Computed values

Formula & Space group & Method & Result \\
\hline
triclinic Ca$_3$AlTi$_2$Si$_3$O$_{14}$F & P$\bar{1}$ & DFT-r2SCAN & unit cell volume (48 atoms) 540.5 Å³ \\
orthorhombic Sr$_6$SiGeO$_2$ & Imm2 & MACE-MPA-0+D3(BJ) (machine-learned potential) & volume of the conventional unit cell 496.3 Å³; number of atoms in the cell 20 \\
monoclinic niobium molybdenum oxide (Nb$_4$MoO$_{13}$) & Pm & DFT-r2SCAN & unit cell volume 254.7 Å³; number of formula units Z 1 \\
rhombohedral Ba$_2$CaB$_6$O$_{12}$ & R$\bar{3}$ & r²SCAN+rVV10 & unit cell volume (hexagonal axes) 765.5 Å³; number of atoms in the cell 63; volume per atom 12.15 Å³ \\
monoclinic barium chromium oxide (Ba$_2$CrO$_5$) & C2/m & DFT-r2SCAN & cell volume (32 atoms) 580.8 Å³ \\
zinc-blende GaP & F$\bar{4}$3m & DFT (LDA) & unit cell volume (Z = 4) 157.7 Å³; volume per atom 19.71 Å³ \\
α-SrAl$_2$O$_4$ & - & optB88-vdW & unit cell volume (Z = 4) 387.5 Å³ \\
monoclinic ordered Zr$_{0.5}$Ti$_{0.5}$O$_2$ & P2$_1$/m & MACE-MPA-0 (machine-learned potential) & volume of the unit cell 136.4 Å³; number of atoms in the cell 12 \\